Computed values

| Crystal | Symmetry | Theory | Remark | Result |
|---|---|---|---|---|
| ordered Cs1.5K0.5In3 | I-4m2, #119 | LDA+SOC | - | volume of the unit cell 716.9 Å³; number of atoms in the cell 20; volume per atom 35.85 Å³ |
| AgVZr2 | P4/mmm, #123 | DFT (r2SCAN) | - | volume of the conventional unit cell 76.76 Å³; number of formula units Z 1 |
| InSb2O4Br | P4/mmm, #123 | revTPSS | - | unit-cell volume (8 atoms) 125.3 Å³ |
| Mo3Nb2Ti | Amm2, #38 | PET-MAD-S 1.6 (machine-learned potential) | - | cell volume 199.4 Å³; number of formula units Z 2 |
| V2Ru3Ge | Cmmm | DFT (r2SCAN) | - | unit-cell volume 322.1 Å³; number of formula units Z 4 |
| SnHfS2Se2 | P3m1, #156 | rVV10 | - | volume of the unit cell (6 atoms) 149.0 Å³ |
| TiNbBa2O6 | P4/mmm, #123 | DFT-PBEsol | - | conventional cell volume 131.5 Å³; number of atoms in the cell 10; volume per atom 13.15 Å³ |
| Al3N2P | Cmc2_1, #36 | DFT (r2SCAN) | - | volume of the conventional unit cell 311.2 Å³; number of atoms in the cell 24 |
| Y3C | Immm | DFT (r2SCAN) | - | cell volume 207.0 Å³; number of atoms in the cell 8; volume per atom 25.88 Å³ |
| AlCr2VO6 | R3, #146 | DFT-PBE | not the ground state | unit cell volume (hexagonal axes, 30 atoms) 291.8 Å³ |
| Sr3O2S | P-3m1, #164 | DFT-PBEsol | - | unit-cell volume 118.9 Å³; number of atoms in the cell 6 |
| Pb2BaP2O8 | R3m, #160 | DFT-PBEsol | - | unit cell volume (hexagonal axes, Z = 3) 540.8 Å³ |